Calculated properties

| Formula | Space group | Theory | Result |
|---|---|---|---|
| Cu3O2(SO4) | P21 | r2SCAN+U | TN 76 K; T_ord (mean field) 230 K; Weiss constant θ -227 K; energy span of the magnon dispersion 143 meV; maximum magnon velocity 43 km s⁻¹ |
| RuTl₃Cl₇ | Cm | r2SCAN+rVV10 | TN 35 K; T_ord (mean field) 73 K; Weiss constant θ -51 K; energy span of the magnon dispersion 22 meV; maximum magnon velocity 17 km s⁻¹; minimum spin-wave velocity 4.4 km s⁻¹ |
| CoMgSi₂O₆ | C2/c | r2SCAN+U | TN 18 K; T_ord (mean field) 33 K; Weiss constant θ 19 K; energy span of the magnon dispersion 10 meV; maximum magnon velocity 1.0 km s⁻¹; minimum spin-wave velocity 0.78 km s⁻¹ |
| ReCs₂I₅Br | I4mm | r2SCAN+rVV10 | TN 14 K; T_ord (mean field) 36 K; Weiss constant θ -87 K; energy span of the magnon dispersion 11 meV; maximum magnon velocity 9.1 km s⁻¹ |
| WK₂Br₄F₂ | C2/m | r2SCAN+U+rVV10 | TN 5.1 K; T_ord (mean field) 13 K; Weiss constant θ -13 K; energy span of the magnon dispersion 3.4 meV; maximum magnon velocity 3.2 km s⁻¹ |
| Mg14CoVO16 | P4/mmm | r2SCAN | TN 66 K; T_ord (mean field) 195 K; Weiss constant θ -184 K; energy span of the magnon dispersion 36 meV; maximum magnon velocity 21 km s⁻¹; minimum spin-wave velocity 5.5 km s⁻¹ |
| IrCo₃Sc₂ | P6₃/mmc | r2SCAN | TN 866 K; T_ord (mean field) 1440 K; Weiss constant θ 1240 K; energy span of the magnon dispersion 889 meV; maximum magnon velocity 50 km s⁻¹; minimum spin-wave velocity 27 km s⁻¹ |
| NH₆FeAs₂O₈ | P-1 | r2SCAN+U | TN 24 K; T_ord (mean field) 43 K; Weiss constant θ -55 K; energy span of the magnon dispersion 5.2 meV; maximum magnon velocity 2.9 km s⁻¹; minimum spin-wave velocity 0.85 km s⁻¹ |
| Cu₂BiGdO₂S₂ | P4mm | r2SCAN | TN 3.2 K; T_ord (mean field) 8.0 K; Weiss constant θ -9.1 K; energy span of the magnon dispersion 0.60 meV; maximum magnon velocity 0.25 km s⁻¹ |
| bartelkeite (PbFeGe₃O₇(OH)₂·H₂O) | - | r2SCAN+U | TN 3.1 K; T_ord (mean field) 7.3 K; Weiss constant θ -11 K; energy span of the magnon dispersion 1.2 meV; maximum magnon velocity 0.95 km s⁻¹; minimum spin-wave velocity 0.12 km s⁻¹ |
| Mn₂CaSr₃O₅S₂ | I-4m2 | r2SCAN | TN 83 K; T_ord (mean field) 353 K; Weiss constant θ -153 K; energy span of the magnon dispersion 49 meV; maximum magnon velocity 8.5 km s⁻¹ |
| BiSc2RuO8 | Cmmm | r2SCAN | TN 30 K; T_ord (mean field) 43 K; Weiss constant θ -43 K; energy span of the magnon dispersion 23 meV; maximum magnon velocity 11 km s⁻¹; minimum spin-wave velocity 8.7 km s⁻¹ |